hexagonal GdReH9 (gadolinium rhenium hydride) (space group P-6m2, no. 187), element: H by r2SCAN, harmonic => RMS displacement of H along one axis at 298 K (r2SCAN) 0.166 angstrom